Computed values

Crystal	Symmetry	System	Theory	Tensile surface stress τ averaged over in-plane directions [N/m]
Bi$_2$Ca$_3$O$_7$(110)	Cmc2$_1$, #36	outermost layer O, subsurface Ca (out of CaO) and O	r2SCAN meta-GGA	1.1
CNb$_2$P MAX phase(0001)	-	outermost layer half a plane of P, subsurface Nb	r2SCAN meta-GGA	3.9
PSe(100)	P2$_1$/c, #14	outermost layer Se, subsurface PSe	r2SCAN+rVV10	0.1
inverse perovskite Ba$_3$OPb(110)	-	outermost layer half a plane of Ba, subsurface BaPbO	r2SCAN+rVV10	0.7